Cd$_2$CuGaSe$_4$(110) [I-42m] (outermost layer Cd$_2$Se$_2$, subsurface CuGaSe$_2$, from the bulk band edges) was studied in r2SCAN+rVV10, where its surface IP equals 5.3 eV.

Within r2SCAN, yavapaiite-type BaO$_8$P$_2$Zr(001) (outermost layer half a layer of Ba, subsurface O, from the bulk band edges) is found to have a surface IP of 4.7 eV.

Within r2SCAN+rVV10, ordered CaSe$_{0.8}$S$_{0.2}$(001) [Immm] (outermost layer half a layer of CaSe, subsurface CaS, from the bulk band edges) is found to have a surface IP of 5.0 eV.

The (11-20) surface of InGaNAs [R3m] (9.3 Å film) was studied in r2SCAN, where its surface IP equals 4.8 eV.

In the lab, SZn (phase not stated) shows a surface ionisation energy of 7.5 eV (photothreshold). rocksalt SZn(311) [Fm-3m] was studied in r2SCAN, where its surface IP equals 5.8 eV.

AgNbO$_3$(210) [Pm-3m] (outermost layer half a layer of AgO, subsurface NbO$_2$, from the bulk band edges) was studied in HSE06, where its surface IP equals 6.9 eV.

AlLaO$_3$(001) [Imma] (outermost layer half a layer of O, subsurface O, from the bulk band edges) was studied in HSE06, where its surface IP equals 7.5 eV.

The (001) surface of In3GaSb4 [I-42m] (ending in half a plane of In over 2 Sb, from the bulk band edges) was studied in HSE06, where its surface IP equals 4.5 eV.